Simulation summary

| crystal | theory | W_sep [J m-2] | smallest atom-to-atom distance between the two slabs [angstrom] | interfacial dipole step Δ_dip [eV] |
|---|---|---|---|---|
| cubic BeTe (110)/tetragonal Si3Ge (112) [diamond structure (110)] junction, lattice match 3 | r²SCAN+rVV10 | 1.21 | 2.23 | -0.53 |